First-principles data

* CaSrTi2O6 [Amm2]: DFT-PBEsol density 4.551 g/cm³, mean distance to the nearest neighbour 2.005 Å, lattice constant a 7.705 Å, lattice constant b 5.474 Å, lattice constant c 5.527 Å, mean distance from the Ca site to its 12 nearest neighbours 2.739 Å
* Mn4Ni3Cu3Si2 [P-6m2]: DFT-r2SCAN density 7.19 g/cm³, energy above competing phases 25 meV/atom, cohesive energy 4.30 eV/atom, states at Fermi level 0.33 per eV per atom
* Gd2O2(SeO4) [I-42m]: DFT-r2SCAN density 6.44 g/cm³, cohesive energy 5.51 eV/atom
* SrInAlAs2 [P-3m1]: r2SCAN+rVV10 density 4.80 g/cm³, energy above competing phases 53 meV/atom, cohesive energy 3.69 eV/atom
* Ba2Mn2O5 [Pbam]: r2SCAN+U+rVV10 density 6.15 g/cm³
* CaMg5SbAs3 [P3m1]: DFT-r2SCAN density 3.59 g/cm³, energy above competing phases 42 meV/atom, cohesive energy 3.04 eV/atom
* manganese metavanadate (MnV2O6) [C222]: DFT-r2SCAN density 2.41 g/cm³, energy above competing phases 57 meV/atom, cohesive energy 5.70 eV/atom
* PbSnTe2 [R-3m]: r2SCAN+rVV10 density 7.31 g/cm³, energy above competing phases 5 meV/atom, cohesive energy 3.28 eV/atom
* NiSeO4·H2O [C2/c]: r2SCAN+U density 3.91 g/cm³, energy above competing phases -34 meV/atom; vs lab value: density 3.932 g/cm³ (298 K, X-ray density, X-ray powder diffraction)
* FeZrF6 [C2/m]: DFT-r2SCAN density 3.36 g/cm³, energy above competing phases 24 meV/atom, cohesive energy 5.35 eV/atom
* ferric oxyhydroxide (FeO(OH)) [P21/c]: r2SCAN+U density 4.43 g/cm³, energy above competing phases 8 meV/atom; vs lab value: FeO(OH) (goethite (α), Pnma): density 4.3 g/cm³
* Fe3Ni3Al2Si12 [Imm2]: DFT-r2SCAN density 4.78 g/cm³, energy above competing phases 133 meV/atom, cohesive energy 4.77 eV/atom, states at Fermi level 0.30 per eV per atom
* USb2O6 [P-3m1]: r2SCAN+rVV10 density 8.11 g/cm³, cohesive energy 5.30 eV/atom
* diiridium phosphide (Ir2P) [Fm-3m]: DFT-PBE density 15.83 g/cm³, energy above competing phases -27 meV/atom, cohesive energy 6.45 eV/atom, states at Fermi level 0.29 per eV per atom; vs lab value: density 16.163 g/cm³ (x-ray)
* MnTiO4 [Cmmm]: r2SCAN+rVV10 density 4.73 g/cm³, energy above competing phases 17 meV/atom, cohesive energy 6.01 eV/atom
* InAsF6 [R-3m]: r2SCAN+U density 4.07 g/cm³, energy above competing phases 282 meV/atom
* K2PtP2 [Cmcm]: DFT-r2SCAN density 3.99 g/cm³, energy above competing phases 13 meV/atom, cohesive energy 3.50 eV/atom
* Li3SbBr6 [C2/m]: r2SCAN+rVV10 density 3.99 g/cm³, energy above competing phases 28 meV/atom, cohesive energy 2.93 eV/atom
* Zr3Pd3Ga2Sb [P3m1]: DFT-r2SCAN density 7.79 g/cm³, cohesive energy 4.94 eV/atom, states at Fermi level 0.87 per eV per atom
* Ba2CuMoO6 [I4/mmm]: r2SCAN+U density 6.57 g/cm³
* KMnCrF6 [F-43m]: DFT-PBE density 3.25 g/cm³, energy above competing phases -10 meV/atom, cohesive energy 4.39 eV/atom; vs lab value: KMnCrF6 (tetragonal): density 3.377 g/cm³ (X-ray density)
* beryllium sulphate (BeSO4) [Cc]: DFT-r2SCAN density 2.44 g/cm³, energy above competing phases 7 meV/atom, cohesive energy 4.99 eV/atom; vs lab value: BeSO4 (tetragonal, I-4): density 2.443 g/cm³
* MnReO4 [Cm]: DFT-r2SCAN density 7.77 g/cm³, energy above competing phases 95 meV/atom, cohesive energy 5.46 eV/atom
* Mg2Co5BeB2 [P4/mbm]: DFT-r2SCAN density 6.24 g/cm³, cohesive energy 4.44 eV/atom, states at Fermi level 0.411 per eV per atom